Computed values

Compound  Symmetry  System  Theory  Remark  Result
Ag2SnSeS2  Cmc21, No. 36  Al_Sn  HSE  -  transition level above valence band (0/-1) 0.07 eV; transition level below conduction band (0/-1) 0.97 eV
disilicon dinitride oxide (Si2N2O)  Cmc21, No. 36  nearest-neighbor H_i–V_Si pair  PBE0  v_Si–H_i(-3) may not be converged  transition level above valence band (-2/-3) 3.81 eV